Computed values

## MgBeCd4Se2Te4 [C2], +2% uniaxial strain along [010], other dimensions held
PBE0 results
calculated band gap: 2.29 eV

## Ba2MnNbO6 [C2/c]
hybrid DFT (HSE06) results
calculated band gap: 2.68 eV

## BeSnSb2 [I-42d]
HSE06+D3 results
calculated band gap: 0.47 eV

## (11-20) SrIrZnSn surface [R3m], 4.4 Å film
hybrid DFT (HSE06) results
calculated band gap: 0.00 eV

## Sr2Pd3SnAs4 [P-4m2]
hybrid DFT (HSE06) results
calculated band gap: 0.00 eV

## C6H8N2O2 [P2_1/c]
HISS results
calculated band gap: 3.44 eV

## Mo5Ru [P4/mmm], on the lattice of Ta5Ru
HSE03 results
calculated band gap: 0.00 eV

## Bi2ClF5 [Immm]
hybrid DFT (HSE06) results
calculated band gap: 4.99 eV

## Ba2HoReO6 [Fm-3m]
hybrid DFT (HSE06) results
remark: 4f levels left out
calculated band gap: 0.74 eV

## C8H4F4N2O [P-1]
hybrid DFT (HSE06) results
calculated band gap: 4.59 eV

## Ni3Pd2AuSe8 [R3m]
hybrid DFT (HSE06) results
calculated band gap: 0.00 eV

## Ti4CdAg [P4/mmm]
AM05 results
calculated band gap: 0.00 eV